Simulation summary

## V2B [I4/mcm]
PBEsol+DMFT results
Sommerfeld coefficient: 5.358 mJ/(mol K²)

## Ru-Al compound Ru<sub>6</sub>Al [R-3]
PBEsol+DMFT results
Sommerfeld coefficient: 27.202 mJ/(mol K²)

## ScTi2B6 [P6/mmm]
PBEsol+DMFT results
Sommerfeld coefficient: 4.500 mJ/(mol K²)

## zirconium titanium nitride (ZrTi<sub>2</sub>N) [C2/m]
PBEsol+DMFT results
Sommerfeld coefficient: 3.996 mJ/(mol K²)

## nickel copper sulfide (Ni<sub>2</sub>CuS<sub>6</sub>) [C2/m]
PBEsol+DMFT results
Sommerfeld coefficient: 20.718 mJ/(mol K²)

## Ir-Ni compound Ir<sub>7</sub>Ni<sub>5</sub> [Pmm2]
PBEsol+DMFT results
Sommerfeld coefficient: 48.07 mJ/(mol K²)

## Nb2GaC MAX phase [P63/mmc]
PBEsol+DMFT results
Sommerfeld coefficient: 4.584 mJ/(mol K²)

## Lu-Ni-In compound Lu<sub>2</sub>Ni<sub>2</sub>In, (100)-cut slab, thickness ≈ 7 Å, Sc substituted for the outermost Lu
PBEsol+DMFT results
Sommerfeld coefficient: 5.950 mJ/(mol K²)

## nickel gold carbide (Ni<sub>3</sub>AuC) [R-3m]
PBEsol+DMFT results
Sommerfeld coefficient: 31.305 mJ/(mol K²)

## V-Cr-Co compound V<sub>2</sub>CrCo [P4/mmm], (1 1 0) surface plane, t<sub>film</sub> = 8.1 Å
PBEsol+DMFT results
Sommerfeld coefficient: 18.272 mJ/(mol K²)

## Ti-Nb-Cr compound TiNbCr<sub>4</sub> [F-43m]
PBEsol+DMFT results
Sommerfeld coefficient: 10.686 mJ/(mol K²)

## iron cobalt nitride (FeCo<sub>3</sub>N<sub>4</sub>) [P-43m]
PBEsol+DMFT results
Sommerfeld coefficient: 22.800 mJ/(mol K²)